Calculated properties

Crystal & Symmetry & Theory & Result \\
\hline
Pd₂Cu₂P & Ccc2 & r2SCAN meta-GGA & permittivity at 633 nm (ε1) 6.3; permittivity at 633 nm (ε2) 18 \\
CuZnGaF₆ & P3̄1c & r2SCAN meta-GGA & permittivity at 633 nm (ε1) 2.6; permittivity at 633 nm (ε2) 0.43 \\
Mn₆Ni₁₆As₇ & Fm3̄m & r2SCAN meta-GGA & permittivity at 633 nm (ε2) 16 \\
Ba₃Rh₂Zn₄ & C2/m & r2SCAN meta-GGA & permittivity at 633 nm (ε1) -3.4; permittivity at 633 nm (ε2) 16 \\